{"compound": "TaNbAs4", "space_group": "No. 8", "method": "r2SCAN", "cell volume [Å³]": 217.7, "number of atoms in the cell": 12}
{"compound": "C40 TaSi2", "space_group": "P6222", "method": "PET-OMAD-S (machine-learned potential)", "cell volume [Å³]": 128.8, "number of atoms in the cell": 9, "volume per atom [Å³]": 14.31}
{"compound": "Mn2PbAs2", "space_group": "No. 139", "method": "r2SCAN", "cell volume [Å³]": 216.1, "number of atoms in the cell": 10}
{"compound": "MoCo4Ga3", "space_group": "P4/mmm", "method": "PBEsol", "cell volume [Å³]": 93.57, "number of formula units Z": 1}
{"compound": "Sb4Al4P3As5", "space_group": "No. 8", "method": "MACE-MPA-0 (machine-learned potential)", "cell volume (32 atoms) [Å³]": 852.8, "volume per atom [Å³]": 26.65}
{"compound": "CoRh3Cu4Al8", "space_group": "No. 44", "method": "r2SCAN", "cell volume (Z = 2) [Å³]": 413.6}
{"compound": "AcAu3Zn2", "space_group": "No. 63", "method": "r2SCAN", "cell volume (Z = 4) [Å³]": 502.8, "volume per atom [Å³]": 20.95}
{"compound": "Sn2Ta2O7", "space_group": "No. 13", "method": "r2SCAN", "cell volume (22 atoms) [Å³]": 343.0}
{"compound": "TiTaTc2", "space_group": "Fm-3m", "method": "r2SCAN", "cell volume [Å³]": 245.9, "number of atoms in the cell": 16}
{"compound": "Li3FeAs2O8", "space_group": "C2/c", "method": "PBE+U", "cell volume (56 atoms) [Å³]": 621.0}
{"compound": "Hg2Zn2S3Se", "space_group": "P3m1", "method": "Stillinger-Weber (force field)", "cell volume [Å³]": 369.2, "number of formula units Z": 2, "volume per atom [Å³]": 23.08}
{"compound": "SnSiGe2", "space_group": "No. 156", "method": "LDA", "cell volume (4 atoms) [Å³]": 95.55}